DFT results

r2SCAN+rVV10 predicts that PtSbSi in Pbca has a cell volume of 463.7 Å³, a number of atoms in the cell of 24 and a volume per atom of 19.32 Å³.